DFT results

We ran r2SCAN+rVV10 with HSE06 band edges on I on Se's site in InSbSe (Cm) (site 2a at 0.89 0 0.22, in the growth that favours it most) (remark: further charges may be stable) and found that its E_f(q = +1, EF = E_VBM) is 0.19 eV, its E_f(q = 0, EF = E_VBM) is 1.50 eV and its E_f(q = -1, EF = E_VBM) is 2.72 eV.